DFT results

[HSE06] monoclinic Na3 O6 Sb1 Zn2 [C2/m]: conventional cell volume (Z = 2) = 267.6 Å³
[PBEsol] monoclinic Ge3 Sn1 [Cm]: conventional cell volume = 410.0 Å³, number of formula units Z = 4, volume per atom = 25.63 Å³